First-principles data

When TlBiS₂ in R3m, no. 160 is calculated with PET-OMat-S (machine-learned potential) (remark: without LO-TO splitting), the ω_max(Γ) is 238 cm^-1.
When the (110) surface of Sc2Pt2In in P4/mbm (ending in half a plane of In over Sc) is calculated with DFT-r2SCAN, the azimuthally averaged tensile surface stress is 1.2 N/m.